Computed values

monoclinic CdZn₂Te₃ (space group Cc, no. 9), n-type conduction
functional: HSE06 + SOC
Seebeck coefficient S at T = 300 K and doping concentration 1e+18 cm⁻³: -217 μV K⁻¹
Seebeck coefficient S at T = 300 K and doping concentration 1e+19 cm⁻³: -73 μV K⁻¹

C9H13NO2S (space group P21)
functional: r2SCAN+rVV10 shifted to the HSE06 gap
n_∞: 1.72
high-frequency dielectric constant: 2.95
n(589 nm): 1.75
long-wavelength birefringence: 0.223
589 nm birefringence: 0.252
Abbe number (ν_d): 29

monoclinic Bi₂Te₃ (space group C2/m, no. 12)
functional: r2SCAN + SOC
r²SCAN energy gap with spin-orbit interaction: 0.21 eV
measured: Bi2Te3 (R-3m): band gap 0.13 eV (298 K)

orthorhombic Ir₄Si₃ (space group Pnma, no. 62)
functional: r²SCAN
V/N: 14.0 Å³/atom